Calculated properties

When the (21-31) face of Li6 Pd1 Zn2 (R-3m, rhombohedral) is calculated with r²SCAN, the γ_surf is 0.69 J/m².
When the (100) face of B1 Ru1 (Immm, orthorhombic) (slab thickness = 7.2 Å) is calculated with r2SCAN+SOC (remark: doubtful: it includes the strain energy of another functional's geometry), the γ_surf is 2.72 J/m².
We ran r²SCAN on the (112) face of Ag2 Ba1 Ge2 (I4/mmm, tetragonal) (Ge-terminated, with BaAg2 beneath) and found that its γ_surf is 0.68 J/m².
When the (131) face of N4 Nb2 Tb1 (Cmcm, orthorhombic) is calculated with r²SCAN, the γ_surf is 1.48 J/m².
We ran r²SCAN on the (001) face of Fe1 O4 Ru1 (P21/c, monoclinic) (O-terminated, with O and FeRu beneath) and found that its γ_surf is 1.21 J/m².
We ran r²SCAN on the (121) face of Ga1 La1 O5 Tc1 (Pbam, orthorhombic) and found that its γ_surf is 1.43 J/m².
We ran r²SCAN on the (101) face of Ag2 Li1 Mg2 (Cmcm, orthorhombic) and found that its γ_surf is 0.92 J/m².
When the (101) face of Mg1 Sc5 Zn4 (P4/mmm, tetragonal) (slab thickness = 9.7 Å) is calculated with BEEF-vdW (remark: doubtful: it includes the strain energy of another functional's geometry), the γ_surf is 1.39 J/m².
When the (100) surface of VBO4 (I-4) is calculated with r²SCAN, the γ_surf is 0.27 J/m².
When the (11-1) surface of Co2O3 (C2/m) is calculated with r2SCAN+U, the γ_surf is 2.21 J/m².
When the (0001) face of Dy2 O3 (P-3m1, trigonal) (O-terminated, with Dy beneath) is calculated with r²SCAN, the γ_surf is 0.99 J/m².
When the (001) face of Cu1 Ga5 Pd6 (P2/m, monoclinic) (slab thickness = 12.3 Å) is calculated with r²SCAN, the γ_surf is 1.02 J/m².
When the (010) face of Ag2 Se2 Sn1 Te1 (Cmc21, orthorhombic) is calculated with r2SCAN+rVV10 (remark: perhaps lowered by a distortion), the γ_surf is 0.31 J/m².
When the (02-21) face of N1 O1 Sc3 (R-3, rhombohedral) is calculated with r²SCAN, the γ_surf is 1.39 J/m².
When the (101) face of Ge1 Rh1 Sc1 (Pnma, orthorhombic) (Ge-terminated, with Sc beneath) is calculated with r²SCAN, the γ_surf is 1.48 J/m².
When the (11-20) face of La1 Li2 Na1 P2 (P-3m1, trigonal) (slab thickness = 10.7 Å) is calculated with GGA-PBEsol, the γ_surf is 0.96 J/m².